Simulation summary

Calculations on NdAlO3 perovskite (R-3c) with r2SCAN meta-GGA yield a conventional cell volume (hexagonal axes, 30 atoms) of 317.7 Å³.
With Stillinger-Weber (force field), we obtain for Zn5S2Te3 (R3m) a conventional cell volume (hexagonal axes) of 750.1 Å³ and a number of atoms in the cell of 30.
With HSE06 hybrid DFT, we obtain for Li2HfWO6 (R-3) a conventional cell volume (hexagonal axes) of 321.5 Å³, a number of atoms in the cell of 30 and a volume per atom of 10.72 Å³.
With AM05, we obtain for Nb2Ru2CN (Imma) a conventional cell volume (24 atoms) of 287.2 Å³.
With vdW-DF-C09, we obtain for MgAg2Sc (Fm-3m) a conventional cell volume (Z = 4) of 295.1 Å³.
Calculations on TaV2 Laves phase (Fd-3m) with AM05 yield a conventional cell volume (24 atoms) of 352.3 Å³.
Calculations on Fe2InSe2 (C2/m) with r2SCAN meta-GGA yield a conventional cell volume (Z = 2) of 211.9 Å³.
With r2SCAN meta-GGA, we obtain for SrMg2Zn3 (Cmcm) a conventional cell volume of 538.8 Å³ and a number of formula units Z of 4.
Calculations on FeNi5Rh4 (C2/m) with r2SCAN meta-GGA yield a conventional cell volume (20 atoms) of 244.4 Å³.
Calculations on VMo (Fd-3m) with r2SCAN meta-GGA yield a conventional cell volume (16 atoms) of 230.1 Å³ and a volume per atom of 14.38 Å³.
Calculations on ReTi2S2Se4 (P3m1) with rev-vdW-DF2 yield a conventional cell volume (9 atoms) of 190.5 Å³ and a volume per atom of 21.16 Å³.
Calculations on CsKCoH3 (Pnnm) with r2SCAN meta-GGA yield a conventional cell volume of 576.5 Å³, a number of formula units Z of 4 and a volume per atom of 24.02 Å³.
With r2SCAN meta-GGA, we obtain for Ca2Mn2C3 (C2/m) a conventional cell volume (Z = 2) of 190.7 Å³.
With r²SCAN+SOC, we obtain for La3ScS6 (P3m1) a conventional cell volume (10 atoms) of 251.6 Å³ and a volume per atom of 25.16 Å³.
Calculations on PtNiCuAl (Pmmm) with PET-OMat-S (machine-learned potential) yield a conventional cell volume (4 atoms) of 51.57 Å³.
Calculations on HgO (F-43m) with DFT (PBE) yield a conventional cell volume (8 atoms) of 149.2 Å³.
Calculations on In4BSb5 (R3m) with r2SCAN meta-GGA yield a conventional cell volume (hexagonal axes, Z = 3) of 956.6 Å³.
Calculations on RbTeO2F (Cm) with r2SCAN meta-GGA yield a conventional cell volume (10 atoms) of 197.3 Å³ and a volume per atom of 19.73 Å³.
Calculations on Cr5Co (Cmmm) with DFT (PBEsol) (remark: doubtful) yield a conventional cell volume (Z = 2) of 133.6 Å³.
Calculations on Li2LaSbO4 (Imma) with r2SCAN meta-GGA yield a conventional cell volume (32 atoms) of 441.6 Å³.
With r2SCAN meta-GGA, we obtain for LaNb2Fe9 (R-3m) a conventional cell volume (hexagonal axes, 36 atoms) of 520.2 Å³ and a volume per atom of 14.45 Å³.
With HSE06 hybrid DFT, we obtain for Zr4N (Cmmm) a conventional cell volume (10 atoms) of 194.8 Å³.
With r²SCAN+rVV10, we obtain for SrGa2Ge2 (I4/mmm) a conventional cell volume (10 atoms) of 219.8 Å³ and a volume per atom of 21.98 Å³.
With r2SCAN meta-GGA, we obtain for SrNi2Pt3 (P6/mmm) a conventional cell volume (6 atoms) of 101.5 Å³.